Calculated properties

Calculations on TaNbO₅ in P2₁/m (biaxially strained by -3% in the (001) plane) with PBE0@PBE yield a computed minimum direct band gap of 4.892 eV.
Calculations on HgAl2S4 in I-4 with LDA yield a computed minimum direct band gap of 2.051 eV.
With PBEsol, we obtain for tetragonal PbTiO₃ (remark: doubtful: it relaxed to a cell whose proportions differ from the given one's by over 8%) a computed minimum direct band gap of 2.242 eV.
With PBEsol, we obtain for InGaP₂ in Pmn2₁ (-1% [100] uniaxial strain) a computed minimum direct band gap of 0.949 eV. In the lab, unstrained Ga0.5In0.5P (alloy, F-43m) shows a band gap of 1.9 eV (298 K, direct, random alloy (disordered Ga/In)).